Computed values

We ran r2SCAN on aluminum phosphate (No. 4) and found that its hull distance is 10 meV per atom, its cohesive energy of the solid is 5.91 eV/atom and its theoretical density is 2.20 g/cm³. Measurements on AlPO4 (P3121) find a density of 2.57 g/cm³ (printed as specific gravity).
When SrMg2Zn2 (No. 12) is calculated with r2SCAN, the atomic volume is 25.1 A^3/atom.
We ran r2SCAN on U2PdGa3 (No. 8) and found that its ΔE_f is -0.45 eV/atom.
We ran r2SCAN on chalcopyrite-type zinc silicon phosphide and found that its phonon cut-off frequency ν_max is 511 cm⁻¹, its ω_LO,max at Γ is 511 cm⁻¹, its average phonon wavenumber is 288 cm⁻¹, its Θ_D from the first moment of the phonon DOS is 553 K, its largest frequency gap in the phonon band structure is 62 cm⁻¹ and its vibrational zero-point energy is 53.6 meV per atom. When ZnSiP2 (I-42d) is measured, the Debye temperature is 445 K (chalcopyrite, calorimetric, 0 K value, low-temperature specific heat).
When Mg_Ru in orthorhombic ruthenium diboride (1 in every 8 substituted) is calculated with BLYP, the DOS near E_F (about ±0.4 eV) is 0.265 states/eV per atom.
We ran r2SCAN+rVV10 on Ba2MgAl2Sb4 (No. 12) and found that its ΔE_f is -0.73 eV/atom.
We ran r2SCAN+rVV10 on tolbachite (copper(II) chloride) and found that its NN Cu–Cl separation is 2.28 angstrom.
We ran r2SCAN on CaMg14Ti (No. 187) and found that its EFG tensor eigenvalue V_zz for Ca is 1.49 ×10²¹ V/m², its quadrupole asymmetry parameter for calcium is 0.06, its Ca quadrupolar coupling constant C_Q (absolute value) is 1.47 MHz, its highest zero-field quadrupole resonance frequency of the Ca nuclei is 0.314 MHz, its EFG tensor eigenvalue V_zz for Ti is -0.96 ×10²¹ V/m² and its quadrupole asymmetry parameter for titanium is 0.01.
We ran r2SCAN+rVV10 with HSE06 band edges on a TiAl3 (101) [I4/mmm] contact on CuInTe2 (110) [I-42d] (remark: this method failed a lab check: a barrier's change between two metals on one substrate) and found that its electron barrier height is 0.24 eV and its hole barrier height is 0.59 eV.
We ran r2SCAN on Mg3Zn3S2Te3Se (No. 8) (-2% [010] uniaxial strain) and found that its atomic volume is 26.2 A^3/atom.
When Zn_Cd[0] (next to 4 Se) in Cd3Zn2SSe4 (No. 8) (30 atoms per supercell) is calculated with r2SCAN+D3(BJ)-ATM, the computed maximum bandgap in the neighbourhood of the Fermi energy is 1.198 eV and the computed gap between the highest occupied and lowest unoccupied levels is 1.198 eV.
When Ge substituting for C (site 2 of 2) in Hf4Ti2Al3C3 (C2/c) (1 in 6) is calculated with r2SCAN-L, the DOS near E_F (about ±0.4 eV) is 0.421 states/eV per atom.
We ran r2SCAN on RbCeO(AsO4) (No. 15) and found that its EFG tensor eigenvalue V_zz for As is -1.05 ×10²¹ V/m², its quadrupole asymmetry parameter for arsenic is 0.49, its As quadrupolar coupling constant C_Q (absolute value) is 7.86 MHz and its highest zero-field quadrupole resonance frequency of the As nuclei is 4.09 MHz.
We ran r2SCAN+U on MgCo4O8 (No. 5) and found that its ΔE to next VB (same spin) is 0.00 eV.
When LaYCu2O2Te2 (No. 99) is calculated with r2SCAN, the electron Fröhlich coupling constant is 2.27, the electron polaron binding energy E_p is 76 meV, the hole–LO-phonon Fröhlich coupling α_h is 1.37, the hole-polaron binding energy E_b is 47 meV and the mean LO phonon frequency ω_LO is 33 meV.
We ran r2SCAN on TiTa3Nb4 (No. 123) and found that its N(E_F) including spin-orbit coupling is 1.46 per eV per atom and its spin-orbit-corrected cohesive energy E_coh is 6.55 eV/atom.